Calculated properties

zinc indium selenide [I4̄]
functional: r2SCAN + SOC
S_undoped(900 K): -526 uV/K

Ag₂In₄Sc [P4/mmm]
functional: r2SCAN meta-GGA
elastic stiffness constant C11: 120 GPa
elastic stiffness constant C12: 32.7 GPa
elastic stiffness constant C13: 55.5 GPa
elastic stiffness constant C33: 108 GPa
elastic stiffness constant C44: 35.8 GPa
elastic stiffness constant C66: 18.8 GPa

Co2B [I4/mcm], at 8 GPa
functional: HSE12s
remark: doubtful: it relaxed to a cell whose proportions differ from the given one's by over 8%
minimum optical phonon frequency ω_min at the Γ point (imaginary modes negative): -490.6 1/cm

Br₇Cd₂Cs₂K [I4/mmm]
functional: r2SCAN+rVV10
electron DOS effective mass: 0.46 m_0
300 K effective density of conduction-band states NC: 7.8e+18 cm⁻³
splitting between the lowest and second-lowest conduction bands: 1.37 eV
hole effective mass mp*: 3.3 m_0
density-of-states mass md* for holes: 6.8 m_0
effective density of states in the valence band at 300 K: 4.5e+20 cm⁻³

lead zirconate (001) [Pbam]/zinc gallate (100) [Fd3̄m] interface
functional: r2SCAN+rVV10 with HSE06 band edges
Ev(PbZrO₃) - Ev(ZnGa₂O₄): 2.13 eV
Ec(PbZrO₃) - Ec(ZnGa₂O₄): 1.24 eV

C₁₄H₁₁F₂N₃S [P1̄]
functional: r2SCAN+rVV10
cell volume per atom: 10 Å3/atom

Se₄SnTi [C2/m], biaxially strained by +2.4% in the (100) plane, cell otherwise fixed
functional: r2SCAN+D3(BJ)
minimum optical phonon frequency ω_min at the Γ point (imaginary modes negative): -82.56 1/cm

B₂NiW [Pnma]
functional: r2SCAN meta-GGA
W 5d orbital occupancy per atom: 4.9
normalized first moment of the occupied W 5d projected density of states about EF: -4.08 eV
Ni 3d orbital occupancy per atom: 8.7
normalized first moment of the occupied Ni 3d projected density of states about EF: -2.90 eV
B 2p orbital occupancy per atom: 2.7
normalized first moment of the occupied B 2p projected density of states about EF: -5.92 eV